First-principles data

* 74.3HfO₂–9.3Nb₂O₅–16.4SiO₂ glass (mol%): r2SCAN+rVV10 (remark: a learned potential made the glass) lattice vibrational entropy at room temperature 2.31 k_B per atom, zero-point vibrational energy (ZPVE) 73.8 meV atom⁻¹